First-principles data

1. hexagonal BiAgCd (space group P6_3mc): PBEsol volume of the unit cell (Z = 2) 148.7 Å³